DFT results

Q: What does GFN1-xTB (tight binding) give for Al$_8$NP$_7$ [P$\bar{4}$m2]?
A: The unit cell volume (16 atoms) is 324.5 Å³ and the volume per atom is 20.28 Å³.

Task: estimate the r2SCAN meta-GGA result for BaGeSi [P$\bar{6}$m2].
Answer: unit cell volume 80.76 Å³ and number of formula units Z 1

Task: estimate the r2SCAN+U result for Rb2CuCrCl6 [P-3m1].
Answer: cell volume (10 atoms) 252.5 Å³

Task: estimate the r2SCAN meta-GGA result for orthorhombic calcium tin oxide.
Answer: conventional cell volume 247.4 Å³ and number of atoms in the cell 20

Task: estimate the r2SCAN meta-GGA result for MgAg$_2$Bi [P4/mmm].
Answer: cell volume V 85.24 Å³ and number of formula units Z 1

Task: estimate the r2SCAN meta-GGA result for Ca$_2$Sn$_2$SeS$_3$ [I4/mmm].
Answer: cell volume V (16 atoms) 395.2 Å³

Q: What does DFT (PBEsol) give for CoZnOTe [P3m1]?
A: The unit cell volume is 68.33 Å³, the number of formula units Z is 1 and the volume per atom is 17.08 Å³.

Q: What does r2SCAN+rVV10 give for Te3Cl2 [P21/c]?
A: The unit cell volume is 617.2 Å³ and the number of formula units Z is 4.